First-principles data

At the HSE06+BSE level, the magnesium manganese chloride MgMnCl4 (P2/m, #10) shows an Eb (lowest direct exciton) of 1.354 eV, an E_opt (first bright exciton) of 5.185 eV and a RI at 589 nm (incl. excitons) of 1.793.

According to GAM, the Al-Mo compound AlMo5 (Cmmm, #65) has a DOS within ~0.2 eV of EF of 0.887 states/eV per atom.

Experimentally, ZnFe2O4 (Fd-3m) has a refractive index of 2.36 (franklinite, at 589 nm). At the HSE06 with independent particles, at long wavelengths level, franklinite (zinc ferrite) shows a Δn(ω→0) (IPA on HSE06 bands) of 0.000 and a static refractive index (HSE06, independent-particle approximation) of 2.06.

According to DFT-r2SCAN, the Ag-Au-In compound Ag2AuIn (F-43m, #216) has a bare conduction-electron plasma energy Ep of 8.40 eV, a LSPR quality factor −ε′/ε″ (λ = 633 nm) of 1.4, a total solar absorptance of an opaque surface of 21 %, a luminous transmittance of a 10 nm thick film of 38 % and a mean imaginary part of the interband dielectric function from 800 to 2500 nm of 21.

According to r2SCAN+rVV10, GeSi2Se6 (C2/c, #15) has an average on-site force constant of Ge of 203 N/m, an average on-site force constant of Si of 238 N/m and an average on-site force constant of Se of 134 N/m.

According to r2SCAN+rVV10, calomel (mercurous chloride) has an average Bader volume per Hg atom of 26.4 Å³ and an average Bader volume per Cl atom of 27.2 Å³.

Measurements on Ti2AlN (P63/mmc) find a bulk modulus of 169 GPa (MAX phase). According to vdW-DF2, Ti2AlN (P63/mmc) has a B0 of 140 GPa.

According to r2SCANh, the scandium indium sulfide ScInS3 (Fddd, #70) has a theoretical energy band gap of 2.42 eV.

According to DFT-HSE06, PbMo(BO3)2 (R-3) has a magnitude of the largest Mo magnetic moment within atomic spheres of 1.15 μB.

At the DFT-HSE06 level, a neutral Bi vacancy (site 1 of 2) in CaBi2ZrO6 (R3) (30-atom cell, from the pure elements) shows a defect formation enthalpy ΔHf of 5.08 eV.

At the r2SCAN+rVV10 level, C16H6F10N2 (P-1, #2) shows a first-order pressure coefficient of the electronic gap of -62.7 meV/GPa, a theoretical dE_g/d ln V of 0.84 eV, a theoretical direct band gap deformation potential ∂Eg,dir/∂ln V of 0.41 eV and a bulk modulus of elasticity of 13.4 GPa.

According to DFT-r2SCAN, the sodium neodymium osmium oxide NaNd2OsO6 (P21/c, #14) (at 600 K) has an a-axis lattice thermal conductivity of 1.7 W m-1 K-1, a b-direction phonon thermal conductivity kph of 1.9 W m-1 K-1 and a κph ∥ c of 1.5 W m-1 K-1.

According to DFT-r2SCAN, the Ca-Ga-Al compound Ca3Ga4Al7 (C2/m, #12) has a shear modulus G of 41.7 GPa, an E of 103 GPa, a Poisson's coefficient ν of 0.23, a density of 3.58 g/cm³, a bulk modulus of elasticity of 64.4 GPa and a Ranganathan–Ostoja-Starzewski anisotropy index of 0.22.

According to r2SCAN+U shifted to the HSE06 gap, VOF (P21) has a theoretical absorption threshold measured from the band-gap energy of 0.08 eV, a photon energy at which the direct absorption coefficient reaches 10 μm⁻¹ of 2.50 eV, a linear absorption coefficient (direct transitions, 589 nm) of 0.00 per μm and a photovoltaic efficiency limit of a 0.5 μm film from direct optical transitions of 15.1 %.

At the r2SCAN+U level, Ba2FeAs2O6 (C2/m, #12) shows an elastic constant C44 of 3.5 GPa, an elastic constant C55 of 2.9 GPa, an elastic constant C66 of 27.8 GPa, an elastic constant C15 of -0.6 GPa, an elastic constant C25 of 0.8 GPa and an elastic constant C35 of -2.7 GPa.

According to r2SCAN+SOC, the Cd-Zr-Zn compound CdZrZn2 (P4/mmm, #123) (on the lattice of MgZrZn2) has a theoretical energy band gap of 0.00 eV.

At the r2SCAN+rVV10 level, ordered Mg0.5Cd0.5Te (R3m, #160) shows an elastic constant C11 of 62.4 GPa, an elastic constant C12 of 31.9 GPa, an elastic constant C13 of 27.7 GPa, an elastic constant C33 of 64.6 GPa, an elastic constant C44 of 11.5 GPa and an elastic constant C14 of -5.2 GPa.

At the r2SCAN with HSE06 band edges level, a W_Mg center in magnesium tungsten oxide Mg3WO6 (R-3, #148) (remark: further charges may be stable) shows a number of unpaired electrons in the +4 charge state of 0.00, a number of unpaired electrons in the +3 charge state of 1, a number of unpaired electrons in the +2 charge state of 0.00, a number of unpaired electrons in the +1 charge state of 1 and a number of unpaired electrons in the -1 charge state of 1.

At the DFT-r2SCAN level, Pr4Si2O7Se3 (I41/amd, #141) (remark: 4f levels left out) shows a theoretical min. direct gap of 2.88 eV.

According to DFT-r2SCAN, Sc2MgPt2 (Immm) has a PDOS(EF) of scandium 3d orbitals per eV per atom of Sc of 1.18 and a PDOS(EF) of platinum 5d orbitals per eV per atom of Pt of 0.12.

According to DFT-PBEsol, the barium palladium aluminum silicide BaPdAlSi2 (I4mm, #107) has a B0 of 82 GPa.

According to DFT (LDA), the Zr-Sn compound Zr2Sn (P4/nmm, #129) has a DOS within ~0.2 eV of EF of 0.792 states/eV per atom.

Measurements on GaSb (F-43m) find a formation enthalpy of -42 kJ/mol, or -0.218 eV/atom (cubic). At the DFT-r2SCAN level, GaSb (gallium antimonide) shows an E_f of -0.23 eV atom⁻¹.

According to DFT-r2SCAN, the Ni-Rh-Ir-Pt compound NiRhIrPt (P4mm, #99) has an average Bader volume per Ni atom of 9.7 Å³, an average Bader volume per Rh atom of 13.1 Å³, an average Bader volume per Ir atom of 15.1 Å³ and an average Bader volume per Pt atom of 16.0 Å³.

According to DFT-r2SCAN, the Ta-Ru-In compound Ta4Ru5In (P4/mmm, #123) has an avg. Bader charge (Ta) of 1.26 e, an avg. Bader charge (Ru) of -1.10 e and an avg. Bader charge (In) of 0.46 e.

According to DFT-r2SCAN, the Ba-Sr-Ca-Cu compound BaSr2CaCu (P4/mmm, #123) has an avg. Bader charge (Ba) of 0.85 e, an avg. Bader charge (Sr) of 1.02 e, an avg. Bader charge (Ca) of -0.97 e and an avg. Bader charge (Cu) of -1.91 e.

At the DFT-r2SCAN level, the Pd-Pt-Cu compound Pd12PtCu3 (P4/mmm, #123) shows a N(EF) of 1.15 per eV per atom.

At the DFT (LDA) level, a neutral v_Al center (13-fold site) in Ti-Ru-Al compound Ti6Ru7Al16 (Fm-3m, #225) (29-atom cell) shows a DOS within ~0.4 eV of EF of 0.648 states/eV per atom.

At the r2SCAN+U level, Cu3Ni4ZrO12 (Im-3) shows an electron occupation of the 3d subshell per copper atom of 9.1, a Cu 3d-band center vs. EF (occupied states) of -4.25 eV, an electron occupation of the 3d subshell per nickel atom of 8.0, a Ni 3d-band center vs. EF (occupied states) of -3.88 eV, an electron occupation of the 4d subshell per zirconium atom of 1.7 and a Zr 4d-band center vs. EF (occupied states) of -3.81 eV.

At the HISS level, the (001) surface of yttrium platinum germanide YPt2Ge (Pnma, #62) (8.3 Å film) shows a theoretical energy band gap of 0.00 eV.

According to DFT-r2SCAN, the silver copper oxide Ag3CuO2 (R-3m, #166) has a DOS effective mass md* of the conduction band of 1.2 m0, a conduction band effective density of states Nc at 300 K of 3.3e+19 cm^-3, an energy offset of the second conduction band from the first of 1.88 eV, a mh* of 0.67 m0, a hole density-of-states effective mass of 1.5 m0 and a hole effective density of states (Nv) at 300 K of 4.7e+19 cm^-3.

According to r2SCAN+SOC, holes in BiGaO2S (P4mm) has a largest ratio of power factor to scattering time at 300 K of 38 ×10¹⁰ W/(m K² s), a largest ratio of power factor to scattering time at 600 K of 89 ×10¹⁰ W/(m K² s) and a largest ratio of power factor to scattering time at 900 K of 120 ×10¹⁰ W/(m K² s).